Simulation summary

Q: What does r2SCAN+rVV10 give for the (110) facet of tetragonal AgCu4Sc5 (P4/mmm)?
A: The E_surf is 1.56 J/m2.

Task: estimate the r2SCAN meta-GGA result for Eu5Ru2O12 (C2/m).
Answer: mean phonon frequency ⟨ω⟩ for Eu atoms 137 cm⁻¹, mean phonon frequency ⟨ω⟩ for Ru atoms 252 cm⁻¹ and mean phonon frequency ⟨ω⟩ for O atoms 398 cm⁻¹